crystal  symmetry  method  E_f [eV atom⁻¹]
Bi3SbS4Br4  P1  HSE06+D3(BJ)  -0.71
Au2SeS4  P21/m  r2SCAN meta-GGA  0.00